Within DFT (r2SCAN), hexagonal As2 Fe1 Nb6 in P-62m, hexagonal is found to have a Nb 4d partial density of states at the Fermi level per eV per Nb atom of 0.77, a Fe 3d partial density of states at the Fermi level per eV per Fe atom of 0.80, an As 4s partial density of states at the Fermi level per eV per As atom of 0.019 and an As 4p partial density of states at the Fermi level per eV per As atom of 0.13.
monoclinic Br4 Cs1 Li1 Sr1 in P2_1/m, monoclinic was studied in r2SCAN+rVV10, where its computed band gap equals 4.87 eV.
Within DFT (r2SCAN), tetragonal Ag4 Au4 Sb1 in I4/mmm, tetragonal is found to have an Ag 4d partial density of states at the Fermi level per eV per Ag atom of 0.051, an Au 5d partial density of states at the Fermi level per eV per Au atom of 0.080, a Sb 5s partial density of states at the Fermi level per eV per Sb atom of 0.064 and a Sb 5p partial density of states at the Fermi level per eV per Sb atom of 0.60.
The Sr 3d core level of scheelite-type SrMoO4 in I41/a (reference: strontium, in space group 225) was studied in DFT (r2SCAN), where its binding energy relative to the valence band maximum equals 130.75 eV, its core-electron binding energy shift (ΔCEBE) equals -3.45 eV, its initial-state core-level shift equals -5.38 eV and its final-state contribution to the CLS equals 1.93 eV.
LaYSc2Sb2 in Imma was studied in DFT (r2SCAN), where its atomic volume equals 27.2 Å3/atom.
TlRhPaS3 in Cmcm was studied in DFT (r2SCAN), where its ħω_p equals 1.67 eV, its rms electron group velocity at E_F equals 3.98 ×10⁵ m/s, its ρ_0λ product equals 71.1 ×10⁻¹⁶ Ω m², its smallest principal plasma frequency equals 0.21 eV, its maximum plasma frequency equals 2.85 eV and its product of bulk resistivity and mean free path (ρ_0λ) along the optimal axis equals 24.4 ×10⁻¹⁶ Ω m².
crystalline Nb3TiN4 in contact with a-Al2O3, interfacial oxygen 7 nm⁻² was studied in DFT (r2SCAN) (remark: a learned potential made the glass; this method failed its lab check), where its effective work function (EWF) equals 5.984 eV.
orthorhombic Ba3 Ca1 Sn3 in Cmcm, orthorhombic was studied in DFT (r2SCAN) (remark: metallic, and in good metals electrons carry most of the heat), where its bulk modulus divided by modulus of rigidity equals 1.54, its speed of sound (longitudinal) equals 3.35 km/s, its transverse sound velocity equals 1.98 km/s, its average speed of sound equals 2.19 km/s, its T_Debye equals 192 K and its minimum lattice contribution to the thermal conductivity equals 0.35 W/m·K.
cubic Cr3 Si1 in Pm-3n, cubic was studied in DFT (r2SCAN), where its largest local spin moment inside an integration sphere equals 1.01 Bohr magnetons.
tetragonal Ba1 N2 Zr1 in P4/nmm, tetragonal was studied in AMSET without the carriers' screening of phonons (r2SCAN's bands fitted to HSE06's, with spin-orbit coupling), where its fraction of hole scattering due to polar phonons in the pure crystal at 600 K equals 97 %, its AMSET p-type PF_best/PF_worst at 600 K and the optimal doping for the best axis equals 19.2, its AMSET best-axis power factor S²σ at optimal hole doping at 600 K equals 19.3 μW/(cm K²), its AMSET electrical conductivity at 600 K for a hole concentration of 10¹⁹ cm⁻³ equals 11 S/cm and its hole mobility at p = 10¹⁹ cm⁻³ and 600 K (AMSET) equals 7 cm2/V·s.
Pt substituting for Rh (site 1 of 2) in Ti6Rh7Al16 in Fm-3m (1 in 7) was studied in hybrid DFT (HSE06), where its D(E) averaged from about 0.4 eV below to about 0.4 eV above E_F equals 0.359 states/eV per atom.
Within DFT (r2SCAN), monoclinic Hf4 N1 Zr3 in Pm, monoclinic is found to have a D_calc of 10.33 g/cm^3, an energy above the lowest-energy combination of other phases of 33 meV per atom, a cohesive energy (E_coh) of 6.42 eV atom⁻¹ and a density of states at the Fermi energy of 0.59 per eV per atom.
Within r2SCAN+rVV10, orthorhombic Ba1 In1 P1 in Pnma, orthorhombic (for T = 300 K) is found to have a lattice thermal conductivity (k_L) of 3.3 W/m·K, a lattice thermal conductivity κ_l in the absence of isotopic disorder of 3.3 W/m·K, a lattice thermal conductivity at a grain size of 100 nm of 2.0 W/m·K, a lattice heat diffusivity of 2.5 mm²/s, a volumetric heat capacity at constant volume of 1.33 MJ/(m³ K) and a heat-capacity-weighted relative anharmonic linewidth (% of phonon frequency) of 2.5.
monoclinic Fe1 Rh3 Sb8 in P2/m, monoclinic was studied in DFT (r2SCAN), where its DOS at E_F with SOC equals 0.24 per eV per atom.
rhombohedral Au1 Ba2 N1 in R-3m, rhombohedral was studied in r2SCAN+rVV10 and r2SCAN, where its wavenumber ν̃ of the most intense IR line equals 168 cm^-1, its maximum IR mode intensity equals 2972 km/mol, its summed IR intensity ΣI_IR equals 3945 km/mol and its frequency of the highest polar LO mode equals 395 cm^-1.
La3NiGa in C2/m was studied in DFT (r2SCAN), where its unscreened free-carrier plasma energy ħω_p equals 2.19 eV, its unscreened plasma energy (minimum over polarisation directions) equals 1.96 eV, its lowest plasmon excitation energy equals 11.72 eV, its plasmonic quality factor −ε_1/ε_2 at 633 nm equals 0.08, its solar absorptance of an opaque sample equals 39 % and its visible light transmittance of a 10 nm film equals 19 %.
Within r2SCAN + spin-orbit coupling, tetragonal Co2 Cu1 Zr1 in P4/mmm, tetragonal is found to have a spin magnetization μ₀M of 0.19 T.
Within DFT (r2SCAN), tetragonal Fe4 Ir1 Mn1 Si2 in P-4m2, tetragonal is found to have an average Bader volume of Mn of 10.8 Å3, an average Bader volume of Fe of 10.5 Å3, an average Bader volume of Ir of 18.2 Å3 and an average Bader volume of Si of 11.8 Å3.
Within DFT (r2SCAN), CoNi3 in I4/mmm is found to have an absorption cross section per unit volume of a small sphere in water from 400 to 700 nm of 12 μm²/μm³ and an absorption cross section per unit volume of a small sphere in water from 700 to 1350 nm of 3.7 μm²/μm³.
Mg3VO4 in P2/c (-3.6% biaxial strain in the (100) plane) was studied in PBEsol+DMFT, where its maximum PM-phase persistent d-shell moment equals 2.885 Bohr magnetons and its maximum instantaneous local moment of a d shell equals 2.969 Bohr magnetons.
A neutral vacant iridium site in tetragonal Al5 Ir1 in I4/mcm, tetragonal (48-atom cell, Al-rich growth conditions) was studied in rev-vdW-DF2 (remark: doubtful: it includes the strain energy of another functional's geometry), where its defect formation enthalpy ΔH_f equals 1.02 eV.
Within r2SCAN+rVV10, tetragonal Pb1 Te3 Tl4 in I4/mcm, tetragonal is found to have an average net Bader charge per Tl atom of 0.38 e, an average net Bader charge per Pb atom of 0.73 e and an average net Bader charge per Te atom of -0.76 e.
Within DFT (r2SCAN), orthorhombic Ge1 Sc3 in Cmcm, orthorhombic is found to have a D_calc of 3.87 g/cm^3, an energy above the lowest-energy combination of other phases of 48 meV per atom, a cohesive energy (E_coh) of 4.56 eV atom⁻¹ and a density of states at the Fermi energy of 0.54 per eV per atom.
Within DFT (r2SCAN), ScRuPtAl in F-43m is found to have a CIE 1976 lightness of 72, an a* of 8, a CIELAB b* of 5 and a colour coordinate C* (CIELAB) of 10.
Within r2SCAN+rVV10, hexagonal Rh1 Sb2 Sr6 in P-62m, hexagonal is found to have a ρ × λ (worst axis) of 190 ×10⁻¹⁶ Ω m².
BiAlO3(11-20) [R3c]/AlSb(110) [F-43m] was studied in r2SCAN+rVV10, where its shortest interfacial contact distance equals 1.76 angstrom.
Within HSE06 + spin-orbit coupling, electrons as charge carriers in triclinic F7 Pb1 Sb1 in P-1, triclinic is found to have a Seebeck coefficient S at T = 600 K and doping concentration 1e+18 cm⁻³ of -617 μV/K, a Seebeck coefficient S at T = 600 K and doping concentration 1e+19 cm⁻³ of -420 μV/K, a Seebeck coefficient S at T = 600 K and doping concentration 1e+20 cm⁻³ of -229 μV/K and a Seebeck coefficient S at T = 600 K and doping concentration 1e+21 cm⁻³ of -68 μV/K.
CeUO4 in R-3m was studied in r2SCAN+U, where its E_above_hull equals 0.0 meV per atom and its D_calc equals 8.91 g/cm^3.
Within DFT (LDA), monoclinic Se3 Y2 in P2_1/m, monoclinic (remark: doubtful) is found to have an average electron effective mass of 0.47 m_0.
Within r2SCAN+U, CsPuF4 in Pnma is found to have a computed smallest valence-to-conduction band separation at the same k-point of 1.66 eV and a computed E_g^SOC of 1.60 eV.
cubic B6 Fe1 Rh12 in Im-3, cubic was studied in DFT (r2SCAN), where its average Bader volume of Fe equals 10.5 Å3, its average Bader volume of Rh equals 14.2 Å3 and its average Bader volume of B equals 6.0 Å3.
rhombohedral I3 O9 Tl1 in R-3, rhombohedral was studied in r2SCAN+rVV10 (remark: without LO-TO splitting), where its highest optical phonon frequency at Γ equals 805 cm^-1.